First-principles data

Within r²SCAN shifted to the HSE06 gap, Li3LaCe2S6 (No. 12) is found to have a calculated onset above band gap of 0.07 eV, an onset of direct absorption at 10 per μm of 5.11 eV, a direct absorption at 589 nm of 0.00 per μm and an efficiency of an ideal solar cell 0.5 μm thick by direct absorption of 7.2 %.
Within r²SCAN shifted to the HSE06 gap, Bi2PdO5 (No. 62) is found to have a calculated onset above band gap of 0.46 eV, an onset of direct absorption at 10 per μm of 1.79 eV, a direct absorption at 589 nm of 13 per μm and an efficiency of an ideal solar cell 0.5 μm thick by direct absorption of 19.8 %.
Within r²SCAN+rVV10 shifted to the HSE06 gap, LiPtCl4 (C2/c) is found to have a calculated onset above band gap of 0.03 eV, an onset of direct absorption at 10 per μm of 2.12 eV and an efficiency of an ideal solar cell 0.5 μm thick by direct absorption of 13.1 %.
K2LaPuS4 (No. 10) was studied in r²SCAN+rVV10 shifted to the HSE06 gap, where its calculated onset above band gap equals 0.38 eV, its onset of direct absorption at 10 per μm equals 3.51 eV, its direct absorption at 589 nm equals 0.00 per μm and its efficiency of an ideal solar cell 0.5 μm thick by direct absorption equals 9.7 %.
Cu2InBS4 (No. 82) was studied in r²SCAN shifted to the HSE06 gap, where its calculated onset above band gap equals 0.02 eV, its onset of direct absorption at 10 per μm equals 3.13 eV, its direct absorption at 589 nm equals 0.00 per μm and its efficiency of an ideal solar cell 0.5 μm thick by direct absorption equals 12.7 %.
Within r²SCAN+rVV10 shifted to the HSE06 gap, Tl4Ce3NpS8 (R-3m) is found to have a calculated onset above band gap of 0.08 eV, an onset of direct absorption at 10 per μm of 3.28 eV, a direct absorption at 589 nm of 0.00 per μm and an efficiency of an ideal solar cell 0.5 μm thick by direct absorption of 11.6 %.
NaTl2WF6 (No. 12) was studied in r²SCAN+U shifted to the HSE06 gap, where its calculated onset above band gap equals 2.65 eV, its onset of direct absorption at 10 per μm equals 4.79 eV, its direct absorption at 589 nm equals 0.032 per μm and its efficiency of an ideal solar cell 0.5 μm thick by direct absorption equals 4.3 %.
V4O3F9 (No. 5) was studied in r²SCAN+U shifted to the HSE06 gap, where its calculated onset above band gap equals 0.03 eV, its onset of direct absorption at 10 per μm equals 2.04 eV and its efficiency of an ideal solar cell 0.5 μm thick by direct absorption equals 14.7 %.
KBa2AsO (No. 123) was studied in r²SCAN+rVV10 shifted to the HSE06 gap, where its calculated onset above band gap equals 0.04 eV, its onset of direct absorption at 10 per μm equals 2.41 eV, its direct absorption at 589 nm equals 6.5 per μm and its efficiency of an ideal solar cell 0.5 μm thick by direct absorption equals 29.6 %.
Within r²SCAN shifted to the HSE06 gap + spin-orbit coupling, KTl (No. 64) is found to have a calculated onset above band gap of 0.18 eV, an onset of direct absorption at 10 per μm of 0.78 eV, a direct absorption at 589 nm of 61 per μm and an efficiency of an ideal solar cell 0.5 μm thick by direct absorption of 4.2 %.
Within r²SCAN+rVV10 shifted to the HSE06 gap, ScSeCl (No. 131) is found to have a calculated onset above band gap of 0.84 eV, an onset of direct absorption at 10 per μm of 3.10 eV, a direct absorption at 589 nm of 0.00 per μm and an efficiency of an ideal solar cell 0.5 μm thick by direct absorption of 4.4 %.
Within r²SCAN shifted to the HSE06 gap + spin-orbit coupling, Sr2Ca2BiSbO (No. 107) is found to have a calculated onset above band gap of 0.16 eV, an onset of direct absorption at 10 per μm of 2.20 eV, a direct absorption at 589 nm of 8.0 per μm and an efficiency of an ideal solar cell 0.5 μm thick by direct absorption of 25.0 %.
K2Be2AmF8 (No. 166) was studied in r²SCAN shifted to the HSE06 gap, where its calculated onset above band gap equals 1.44 eV, its onset of direct absorption at 10 per μm equals 4.65 eV, its direct absorption at 589 nm equals 0.00 per μm and its efficiency of an ideal solar cell 0.5 μm thick by direct absorption equals 4.9 %.
Within r²SCAN shifted to the HSE06 gap, Sn3O4 (No. 55) is found to have a calculated onset above band gap of 1.01 eV, an onset of direct absorption at 10 per μm of 3.05 eV, a direct absorption at 589 nm of 0.85 per μm and an efficiency of an ideal solar cell 0.5 μm thick by direct absorption of 13.9 %.
PbBiNpO6 (P42nm) was studied in r²SCAN shifted to the HSE06 gap, where its calculated onset above band gap equals 0.89 eV, its onset of direct absorption at 10 per μm equals 3.25 eV, its direct absorption at 589 nm equals 0.00 per μm and its efficiency of an ideal solar cell 0.5 μm thick by direct absorption equals 5.0 %.
Within r²SCAN+rVV10 shifted to the HSE06 gap, Ca3InAs3 (No. 62) is found to have a calculated onset above band gap of 0.16 eV, an onset of direct absorption at 10 per μm of 2.36 eV, a direct absorption at 589 nm of 4.2 per μm and an efficiency of an ideal solar cell 0.5 μm thick by direct absorption of 27.2 %.
Within r²SCAN shifted to the HSE06 gap, KGeVS3 (P21/m) is found to have a calculated onset above band gap of 0.03 eV, an onset of direct absorption at 10 per μm of 1.05 eV, a direct absorption at 589 nm of 20 per μm and an efficiency of an ideal solar cell 0.5 μm thick by direct absorption of 28.6 %.
CsSrP (No. 129) was studied in r²SCAN+rVV10 shifted to the HSE06 gap, where its calculated onset above band gap equals 0.20 eV, its onset of direct absorption at 10 per μm equals 2.75 eV, its direct absorption at 589 nm equals 0.00 per μm and its efficiency of an ideal solar cell 0.5 μm thick by direct absorption equals 16.0 %.
MgScCrS4 (No. 74) was studied in r²SCAN shifted to the HSE06 gap, where its calculated onset above band gap equals 0.26 eV, its onset of direct absorption at 10 per μm equals 2.93 eV, its direct absorption at 589 nm equals 0.00 per μm and its efficiency of an ideal solar cell 0.5 μm thick by direct absorption equals 7.2 %.
Ag2SnGeS4 (No. 40) was studied in r²SCAN shifted to the HSE06 gap, where its calculated onset above band gap equals 0.03 eV, its onset of direct absorption at 10 per μm equals 2.77 eV, its direct absorption at 589 nm equals 0.00 per μm and its efficiency of an ideal solar cell 0.5 μm thick by direct absorption equals 14.2 %.
Within r²SCAN+rVV10 shifted to the HSE06 gap, Cs3Hg2Br5Cl2 (I4/mmm) is found to have a calculated onset above band gap of 1.13 eV, an onset of direct absorption at 10 per μm of 3.74 eV, a direct absorption at 589 nm of 4.8 per μm and an efficiency of an ideal solar cell 0.5 μm thick by direct absorption of 6.7 %.
Within r²SCAN shifted to the HSE06 gap, Am2(CN2)Cl2 (No. 12) is found to have a calculated onset above band gap of 0.33 eV, an onset of direct absorption at 10 per μm of 2.36 eV, a direct absorption at 589 nm of 0.12 per μm and an efficiency of an ideal solar cell 0.5 μm thick by direct absorption of 15.3 %.
Pb3TeO4I2 (No. 38) was studied in r²SCAN shifted to the HSE06 gap + spin-orbit coupling, where its calculated onset above band gap equals 0.29 eV, its onset of direct absorption at 10 per μm equals 3.20 eV, its direct absorption at 589 nm equals 0.00 per μm and its efficiency of an ideal solar cell 0.5 μm thick by direct absorption equals 11.6 %.
Within r²SCAN+rVV10 shifted to the HSE06 gap, Ba2CdAsP (No. 36) is found to have a calculated onset above band gap of 0.20 eV, an onset of direct absorption at 10 per μm of 2.28 eV, a direct absorption at 589 nm of 7.1 per μm and an efficiency of an ideal solar cell 0.5 μm thick by direct absorption of 27.3 %.